DFT results

HfNbSi4 [F222] | PET-OMat-S (machine-learned potential) | unit-cell volume (Z = 4) 370.5 Å³ | volume per atom 15.44 Å³
silver niobium oxide (AgNb₃O₈) [Ibam] | r2SCAN meta-GGA | unit-cell volume 540.0 Å³ | number of formula units Z 4
Ca-Cu-In compound CaCu₂In [Fm3̄m] | r2SCAN meta-GGA | unit-cell volume 292.8 Å³ | number of atoms in the cell 16
NbZrGe₂As₂ [P4mm] | optB88-vdW | unit-cell volume (6 atoms) 112.2 Å³
lanthanum indium germanide (LaIn₂Ge₂) [P3̄m1] | r2SCAN meta-GGA | unit-cell volume (Z = 1) 130.7 Å³
CdPSe₃ [R3̄] | r2SCAN+D3(BJ) | unit-cell volume (hexagonal axes) 742.1 Å³ | number of formula units Z 6
BaCaNH [P63mc] | DFT (PBEsol) | unit-cell volume (Z = 2) 151.2 Å³
cadmium gallium tin arsenide (CdGa₂SnAs₄) [I4̄] | r2SCAN+rVV10 | unit-cell volume (16 atoms) 400.6 Å³
Mo-Pt-Ni compound MoPt₂Ni [P4/mmm] | DFT (PBEsol) | unit-cell volume 55.37 Å³ | number of formula units Z 1
Ba-Mg-Pt-Ga compound BaMg₂PtGa [I4mm] | r2SCAN meta-GGA | unit-cell volume 243.3 Å³ | number of formula units Z 2 | volume per atom 24.33 Å³
MnAu(SO₄)₂ [P1̄] | r2SCAN+U | unit-cell volume (Z = 1) 161.3 Å³ | volume per atom 13.44 Å³
InBrF₂ [Cmcm] | r2SCAN+rVV10 | unit-cell volume (Z = 4) 350.4 Å³ | volume per atom 21.90 Å³